## Bi2Ba2S5 [C2/m]
r2SCAN+rVV10 results
distance to the convex hull: 90 meV/atom
cohesive energy (E_coh): 4.07 eV/atom
crystallographic density D_x: 5.27 g/cm^3
ΔH_f (incl. SOC): -1.222 eV/atom

## CsCaMnCl5 [C2/c]
r2SCAN+U+rVV10 results
magnetic moment: 0.62 μ_B/atom

## ordered AlP0.5As0.5 [Pmn21], +1.2% uniaxial strain parallel to [010]
PBEsol+D3(BJ) results
computed minimum direct energy gap: 1.566 eV

## PuTe [Pm-3m]
r2SCAN+rVV10 results
average partial charge on plutonium by Bader partitioning: 1.13 e
average partial charge on tellurium by Bader partitioning: -1.13 e